Simulation summary

Q: What does r2SCAN meta-GGA give for rhombohedral KNbO3 (R3m)?
A: The least principal strain coefficient in a field along the polar axis is 5.3 pC/N and the largest coupling of a shear thickness vibration is 89.8 %.